DFT results

- half-Heusler TiPtSn in F-43m, temperature: 300: r²SCAN κL along the highest-κ direction at 300 K (r2SCAN, BTE) 18.92 W m⁻¹ K⁻¹, isotope-pure κph at T = 300 K, averaged over directions (BTE, r2SCAN) 19.43 W m⁻¹ K⁻¹, 4-phonon to total scattering rate ratio for heat-carrying modes (phonon BTE, r2SCAN, 300 K) 4.5 %, MFP below which phonons contribute 50% of κ_lat at 300 K (r²SCAN, BTE) 143.8 nm, r2SCAN phonon thermal conductivity in the a direction at 300 K from Boltzmann transport theory 18.92 W m⁻¹ K⁻¹, lattice thermal cond. κ_latt ∥ b (T = 300 K, r2SCAN, Boltzmann eq.) 18.92 W m⁻¹ K⁻¹
- Zn3In2Se6 in #146: r²SCAN κL along the highest-κ direction at 300 K (r2SCAN, BTE) 4.37 W m⁻¹ K⁻¹
- Cs2CuVTe3S in #2: r²SCAN κL along the highest-κ direction at 300 K (r2SCAN, BTE) 0.38 W m⁻¹ K⁻¹
- stannite-type Cu2HgSiTe4: r2SCAN+rVV10 κL along the highest-κ direction at 300 K (r2SCAN, BTE) 2.81 W m⁻¹ K⁻¹
- ε-molybdenum(VI) oxide, temperature: 300: r2SCAN+D4 κL along the highest-κ direction at 300 K (r2SCAN, BTE) 12.44 W m⁻¹ K⁻¹, isotope-pure κph at T = 300 K, averaged over directions (BTE, r2SCAN) 8.21 W m⁻¹ K⁻¹, 4-phonon to total scattering rate ratio for heat-carrying modes (phonon BTE, r2SCAN, 300 K) 11.3 %, MFP below which phonons contribute 50% of κ_lat at 300 K (r²SCAN, BTE) 15.4 nm, r2SCAN phonon thermal conductivity in the a direction at 300 K from Boltzmann transport theory 9.45 W m⁻¹ K⁻¹, lattice thermal cond. κ_latt ∥ b (T = 300 K, r2SCAN, Boltzmann eq.) 12.44 W m⁻¹ K⁻¹
- Al4CO4 (aluminum tetraoxycarbide) in #36: r²SCAN κL along the highest-κ direction at 300 K (r2SCAN, BTE) 59.75 W m⁻¹ K⁻¹, lattice thermal conductivity enhancement on isotopic purification at 300 K (r2SCAN) 0.2 %
- Ga5As3Se3 in #25: r2SCAN+rVV10 κL along the highest-κ direction at 300 K (r2SCAN, BTE) 14.80 W m⁻¹ K⁻¹
- RuIn3 in P42/mnm: r²SCAN κL along the highest-κ direction at 300 K (r2SCAN, BTE) 3.99 W m⁻¹ K⁻¹
- Mg2HgCdS4 in #121: r2SCAN+rVV10 κL along the highest-κ direction at 300 K (r2SCAN, BTE) 4.19 W m⁻¹ K⁻¹, increase in lattice thermal conductivity on isotopic purification at 300 K (dispersion-corrected r2SCAN) 1.57 %
- ilmenite-type magnesium metastannate: r2SCAN+rVV10 κL along the highest-κ direction at 300 K (r2SCAN, BTE) 15.05 W m⁻¹ K⁻¹
- Cu2AlBS4 in #82: r2SCAN+rVV10 κL along the highest-κ direction at 300 K (r2SCAN, BTE) 8.37 W m⁻¹ K⁻¹, increase in lattice thermal conductivity on isotopic purification at 300 K (dispersion-corrected r2SCAN) 0.79 %